{"formula": "rock-salt yttrium monobismuthide (YBi)", "sg": "#225", "xc": "PBEsol, harmonic", "edge ratio ν_high/ν_low of the lowest-frequency vibrational band gap calculated with PBEsol (1 if no gap opens)": 1.15, "harmonic ZPVE at the GGA-PBEsol level [meV per atom]": 19.7, "harmonic lattice entropy at 298 K from PBEsol phonons [J/(mol K)]": 88.4, "harmonic C_v(298 K) from PBEsol [J/(mol K)]": 48.6}
{"formula": "TaH2 (tantalum dihydride)", "sg": "#225", "case": "at: L", "xc": "PBEsol, harmonic", "edge ratio ν_high/ν_low of the lowest-frequency vibrational band gap calculated with PBEsol (1 if no gap opens)": 7.38, "harmonic ZPVE at the GGA-PBEsol level [meV per atom]": 165.5, "harmonic lattice entropy at 298 K from PBEsol phonons [J/(mol K)]": 43.2, "harmonic C_v(298 K) from PBEsol [J/(mol K)]": 28.5, "ω_min(L) (PBEsol, negative if imaginary) [cm^-1]": 93}
{"formula": "Ti2O3(CNO)2", "sg": "P-1", "xc": "PBEsol, harmonic", "edge ratio ν_high/ν_low of the lowest-frequency vibrational band gap calculated with PBEsol (1 if no gap opens)": 1.35, "harmonic ZPVE at the GGA-PBEsol level [meV per atom]": 89.8, "harmonic lattice entropy at 298 K from PBEsol phonons [J/(mol K)]": 220}
{"formula": "PdPtP4", "sg": "#14", "xc": "PBEsol, harmonic", "edge ratio ν_high/ν_low of the lowest-frequency vibrational band gap calculated with PBEsol (1 if no gap opens)": 1.1, "harmonic ZPVE at the GGA-PBEsol level [meV per atom]": 54.6, "harmonic lattice entropy at 298 K from PBEsol phonons [J/(mol K)]": 127.2}